Computed values

LAK gives LaAgGa2Al in I-4m2 a unit cell volume (10 atoms) of 215.4 Å³ and a volume per atom of 21.54 Å³.